Computed values

With r²SCAN+rVV10, we obtain for P-1 Nb2Se9(010) on R-3m Ba2NF(01-12) a work of separation of 1.13 J m⁻² and a shortest interatomic distance across the interface of 1.81 Å.
With r²SCAN+rVV10, we obtain for rubidium calcium fluoride (100) (Pm-3m) deposited on silicon(100) (Fd-3m), coincidence cell 2 a work of separation of 0.641 J m⁻², a shortest interatomic distance across the interface of 1.76 Å and an interfacial dipole energy of -2.28 eV.
Calculations on Fd-3m PrPt2(111) on P-31m Ta2N(0001) with r²SCAN+rVV10 yield a work of separation of 3.94 J m⁻², a shortest interatomic distance across the interface of 2.70 Å and a contact potential difference of -0.800 eV.
With r²SCAN+rVV10, we obtain for tantalum disulfide (0001) (P6<sub>3</sub>/mmc) deposited on zinc gallate (111) (Fd-3m) (remark: this method failed a lab check: work of separation) a work of separation of 1.00 J m⁻².
With r²SCAN+rVV10, we obtain for Cmc21 SrBi2Ta2O9(100) on P-4m2 AlGaAs2(001) [zincblende (100)] a work of separation of 1.25 J m⁻², a shortest interatomic distance across the interface of 1.93 Å and an interfacial dipole energy of 0.617 eV.
With r²SCAN+rVV10, we obtain for Pbcn Rh2O3(100) on C2221 Y3TaO7(010) a work of separation of 1.42 J m⁻², a shortest interatomic distance across the interface of 1.94 Å and an interfacial dipole energy of -0.66 eV.
Calculations on indium(001) (I4/mmm) deposited on potassium selenide (111) (Fm-3m) with r²SCAN+rVV10 (remark: this method failed a lab check: work of separation) yield a work of separation of 0.46 J m⁻².
With r²SCAN+rVV10, we obtain for barium disilicate (100) (Pnma) deposited on tungsten diselenide (0001) (P6<sub>3</sub>/mmc) a work of separation of 0.27 J m⁻², a shortest interatomic distance across the interface of 3.47 Å and an interfacial dipole energy of -0.20 eV.